Formula	Symmetry	Functional	Width of hyperbolic range [eV]	Mean interband ε2 from 800 to 2500 nm
TiNbV	P4/nmm	DFT (r2SCAN)	0.00	58